Computed values

Crystal & Symmetry & Functional & Average electron effective mass [m_0] \\
\hline
Zn4Te3Se & P-43m & LDA & 0.09 \\